Calculated properties

Calculations on Sc4Zr2Cr2ON in I4/mmm with hybrid DFT (HSE06) (remark: doubtful) yield a unit cell volume (Z = 2) of 352.4 Å³.
With DFT-PBE, we obtain for AlB2-type molybdenum diboride a volume of the conventional unit cell (Z = 1) of 26.40 Å³ and a volume per atom of 8.801 Å³.